DFT results

Crystal	Space group	Functional	Unit-cell volume [Å³]	Number of atoms in the cell
AgK2Cl3	P6_3/mmc, hexagonal	r2SCAN+rVV10	347.6	12